Simulation summary

r²SCAN predicts that Hg2SnPb2Se5 in R3m has a V/N of 26.6 Å^3/atom. r²SCAN predicts that ReFe3Si4 in P4/mmm has a V/N of 11.0 Å^3/atom.